Computed values

RTP (O5PRbTi), at 5 GPa; GGA-PBEsol; longest distance from P to its first shell of neighbours: 1.550 Å; change in volume: -5.149 %